First-principles data

MnPt2Sn4 (R-3m, no. 166) / r2SCAN meta-GGA / mean Bader basin volume (Mn): 14.1 Å³ / mean Bader basin volume (Pt): 24.3 Å³ / mean Bader basin volume (Sn): 22.2 Å³
CaHf2Pt2 (I4/mmm, no. 139) / r2SCAN meta-GGA / unscreened plasma energy of free electrons: 3.00 eV / least unscreened plasma energy over polarisations: 2.76 eV / lowest plasmon: 10.43 eV / plasmonic quality −ε1/ε2 at 633 nm: 0.16 / sunlight absorbed by an opaque piece: 50 % / daylight through a 10 nm film: 40 %